Computed values

According to PBEsol+DMFT, ZrNi2Si2 (I4/mmm) has a Sommerfeld coefficient γ of 6.345 mJ/(mol K²). At the r2SCAN level, NiRhPtGe (Fmmm) shows an E_above_hull of 55 meV/atom, a cohesion energy of 5.25 eV/atom, a DOS at EF of 0.47 per eV per atom, an unenhanced Sommerfeld coefficient γ of 4.40 mJ/(mol K²), a volumetric mass density of 13.29 g cm⁻³ and a ΔEf with SOC of -0.321 eV/atom. According to r2SCAN, Fe3Ni12Si (P4/mmm) has an E_above_hull of 11 meV/atom, a cohesion energy of 4.85 eV/atom, a DOS at EF of 0.61 per eV per atom, an unenhanced Sommerfeld coefficient γ of 23.0 mJ/(mol K²) and a volumetric mass density of 8.69 g cm⁻³. According to r2SCAN, Ba2AuAs (Fm-3m) has a minimum optical phonon frequency ω_min at the Γ point (imaginary modes negative) of 56.88 cm^-1, an average linear CTE at 300 K of 17.93 ×10⁻⁶ K⁻¹, a macroscopic Grüneisen parameter at 300 K of 1.642, a Cp (300 K) of 101.16 J/(mol K) and an entropy (298.15 K) of 210.36 J/(mol K). According to r2SCAN, quasi-harmonic to first order, at constant pressure, with the electrons' part, if any, MgPt3O6 (Cmmm) has a CP (r²SCAN, T = 300 K) of 182 J/(mol K). At the PBEsol+DMFT level, Co4Al3Si (P4/mmm) shows a Sommerfeld coefficient γ of 22.360 mJ/(mol K²). At the r2SCAN level, Ti2VRh9 (P4/mmm) shows an E_above_hull of 0.0 meV/atom, a cohesion energy of 5.84 eV/atom, a DOS at EF of 0.64 per eV per atom, an unenhanced Sommerfeld coefficient γ of 18.0 mJ/(mol K²) and a volumetric mass density of 10.78 g cm⁻³. At the r2SCAN level, Sr2Pd4PtGe3 (P-4m2) shows an E_above_hull of 112 meV/atom, a cohesion energy of 4.39 eV/atom, a DOS at EF of 0.57 per eV per atom, an unenhanced Sommerfeld coefficient γ of 13.4 mJ/(mol K²), a volumetric mass density of 8.51 g cm⁻³ and a ΔEf with SOC of -0.646 eV/atom. According to PBEsol+DMFT, the (100) face of CrMnAl (I4mm) (5.7 Å slab) has a Sommerfeld coefficient γ of 13.950 mJ/(mol K²). According to r2SCAN, RbSmO2 (R-3m) has an isochoric molar heat capacity at 50 K of 25.2 J/(mol K), an isochoric molar heat capacity at 100 K of 50.4 J/(mol K), an isochoric molar heat capacity at 200 K of 78.0 J/(mol K), an isochoric molar heat capacity at 298 K of 88.4 J/(mol K), an isochoric molar heat capacity at 600 K of 96.8 J/(mol K) and an isochoric molar heat capacity at 1000 K of 98.8 J/(mol K). At the r2SCAN+rVV10 level, Tl2MnSb2Se6 (C2/m) shows an E_above_hull of 51 meV/atom, a cohesion energy of 3.14 eV/atom, a DOS at EF of 0.44 per eV per atom, an unenhanced Sommerfeld coefficient γ of 11.3 mJ/(mol K²), a volumetric mass density of 6.52 g cm⁻³ and a ΔEf with SOC of -0.393 eV/atom. At the PBEsol+DMFT level, Ti3SbO2 (P-3m1) (P = 3 GPa) shows a Sommerfeld coefficient γ of 17.988 mJ/(mol K²). At the r2SCAN level, Co2NbIn (P4/mmm) shows an E_above_hull of 59 meV/atom, a cohesion energy of 4.65 eV/atom, a DOS at EF of 0.47 per eV per atom, an unenhanced Sommerfeld coefficient γ of 4.40 mJ/(mol K²) and a volumetric mass density of 9.00 g cm⁻³. At the PBEsol+DMFT level, the (0001) face of Sr3MnN3 (P63/m) (5.2 Å slab) shows a Sommerfeld coefficient γ of 42.903 mJ/(mol K²). According to r2SCAN, Li3Tl (Fm-3m) has an E_above_hull of 0.0 meV/atom, a cohesion energy of 1.96 eV/atom, a DOS at EF of 0.36 per eV per atom, an unenhanced Sommerfeld coefficient γ of 3.44 mJ/(mol K²), a volumetric mass density of 5.11 g cm⁻³ and a ΔEf with SOC of -0.290 eV/atom. At the r2SCAN+rVV10 level, α-Mg3Bi2 (P-3m1) shows an isochoric molar heat capacity at 50 K of 53.0 J/(mol K), an isochoric molar heat capacity at 100 K of 89.5 J/(mol K), an isochoric molar heat capacity at 200 K of 113.0 J/(mol K), an isochoric molar heat capacity at 298 K of 119.0 J/(mol K), an isochoric molar heat capacity at 600 K of 123.5 J/(mol K) and an isochoric molar heat capacity at 1000 K of 124.0 J/(mol K).